Task: estimate the DFT (r2SCAN) result for Fe2Sb in P4/nmm, No. 129.
Answer: total magnetic moment per formula unit 0.00 μB

Q: What does DFT (r2SCAN) give for Pd12O6BrCl11 in P21, No. 4?
A: The total magnetic moment per formula unit is 0.00 μB.

Q: What does r2SCANh give for ilmenite-type ZnTiO3 in R-3?
A: The total magnetic moment per formula unit is 0.00 μB.

Q: What does DFT (r2SCAN) give for TiTaSi in P4/nmm, No. 129?
A: The total magnetic moment per formula unit is 0.00 μB.

Q: What does r2SCAN+rVV10 give for Au2IrWSe6 in P1, No. 1?
A: The total magnetic moment per formula unit is 0.00 μB.

Task: estimate the DFT (PBE) result for LiMn3Pd2Sb3 in I-4m2, No. 119.
Answer: total magnetic moment per formula unit 12.94 μB

Task: estimate the r2SCAN+U result for TlFeF4 in P4/mmm, No. 123.
Answer: total magnetic moment per formula unit 0.00 μB

Q: What does DFT (PBEsol) give for LaTa2Ru3 in P4/mmm?
A: The total magnetic moment per formula unit is 0.00 μB.

Q: What does DFT (r2SCAN) give for Rb2CdSn2S4 in Iba2, No. 45?
A: The total magnetic moment per formula unit is 0.00 μB.

Task: estimate the DFT (r2SCAN) result for delta-TaN in Fm-3m.
Answer: total magnetic moment per formula unit 0.00 μB

Task: estimate the BEEF-vdW result for dolerophanite (copper oxysulfate) (remark: in its own antiferromagnetic order).
Answer: total magnetic moment per formula unit 0.00 μB

Q: What does DFT (r2SCAN) give for molybdenum trioxide (MoO3) in R3, No. 146?
A: The total magnetic moment per formula unit is 0.00 μB.